niobium vanadium oxide (NbV3O8) (C222) by PBEsol (remark: another spin order may be lower) -> magnetic moment 3.98 μB per formula unit
cobalt silicide (Co5Si3) (Cmmm) by r2SCAN -> magnetic moment 0.00 μB per formula unit
intermetallic ZrCrAu8 (P4/m) by r²SCAN+rVV10 (remark: another spin order may be lower) -> magnetic moment 3.54 μB per formula unit
Mn4AlSi3N8 (P1) by r2SCAN -> magnetic moment 0.06 μB per formula unit
zirconium niobium antimonide (ZrNbSb) (I4/mmm) by r2SCAN -> magnetic moment 0.00 μB per formula unit
intermetallic Fe2Rh5Cu (I4/mmm) by LDA -> magnetic moment 0.00 μB per formula unit
Na2Ti3Cl8 (R-3m) by HSE06 -> magnetic moment 6.00 μB per formula unit
intermetallic HfCo2Au (P4/mmm) by PBEsol -> magnetic moment 0.88 μB per formula unit
BiSF (P212121) by r²SCAN+rVV10 -> magnetic moment 0.00 μB per formula unit
V2SeS (P-6m2) by r²SCAN+rVV10 -> magnetic moment 0.00 μB per formula unit
Ti7Si3 (P63mc) by r2SCAN (remark: the magnetic order is undecided) -> magnetic moment 0.98 μB per formula unit
lanthanum ruthenium silicide (La3RuSi3) (C2/m) by r2SCAN (remark: the magnetic order is undecided) -> magnetic moment 0.00 μB per formula unit
hafnium zirconium iodide (HfZrI6) (Pmn21) by r²SCAN+rVV10 -> magnetic moment 0.00 μB per formula unit
barium strontium iron oxide (Ba2SrFeO6) (I4/m) by r2SCAN (remark: another spin order may be lower) -> magnetic moment 4.0 μB per formula unit
intermetallic BaPd3Sn (Imma) by r2SCAN -> magnetic moment 0.00 μB per formula unit
indium tin telluride (In2SnTe) (I-42d) by r²SCANh -> magnetic moment 0.00 μB per formula unit
Na2Th2Ir5Si5 (P4/nmm) by r2SCAN -> magnetic moment 0.00 μB per formula unit
Mg3HgS8 (R-3) by r²SCAN+rVV10 -> magnetic moment 0.00 μB per formula unit
Cd2NpI8 (C2/m) by r²SCAN+rVV10 -> magnetic moment 0.00 μB per formula unit
samarium vanadium oxide (Sm2V2O7) (Fd-3m) by r²SCAN+U (remark: 4f moments left out) -> magnetic moment 2.00 μB per formula unit
magnesium cadmium selenide (Mg2CdSe3) (Cc) by HSE06 -> magnetic moment 0.00 μB per formula unit
La2PdSe4 (P21/c) by r²SCAN+rVV10 -> magnetic moment 0.00 μB per formula unit
smirnite (Bi2O5Te) by HSE06+D3 -> magnetic moment 0.00 μB per formula unit
Pb2TeS (R-3m) by r2SCAN -> magnetic moment 0.00 μB per formula unit